First-principles data

[r²SCAN] Ni2As (Cmc21): unit-cell volume = 292.8 Å³, number of atoms in the cell = 24
[GGA-PBEsol] intermetallic CoPt2Cu (R-3m): conventional cell volume (hexagonal axes, 12 atoms) = 159.0 Å³
[EAM (force field)] Au (gold) (Fm-3m): volume of the conventional unit cell (4 atoms) = 71.63 Å³, volume per atom = 17.91 Å³
[r²SCAN] intermetallic Fe2TcGa (I4/mmm): unit cell volume = 103.6 Å³, number of formula units Z = 2, volume per atom = 12.95 Å³
[r²SCAN] YAu4Bi (P6/mmm): unit cell volume (6 atoms) = 128.9 Å³
[r²SCAN] Li2BeSiTe4 (I-4): cell volume V (Z = 2) = 441.0 Å³
[r²SCAN] Pt(BF4)F (P4/n): cell volume (Z = 2) = 180.6 Å³
[r²SCAN] intermetallic Ba3Ga2Al2 (Immm): unit cell volume = 472.8 Å³, number of formula units Z = 2, volume per atom = 33.77 Å³